Computed values

We ran MACE-MPA-0 (machine-learned potential) on Hf3ZrO2S2 in P3m1, No. 156 and found that its lowest optical phonon frequency at Γ (imaginary shown as negative) is 48.75 cm-1.

We ran r2SCAN on Ca4IrPd in C2/c, No. 15 (remark: elastically unstable) and found that its mass density is 4.66 g/cc.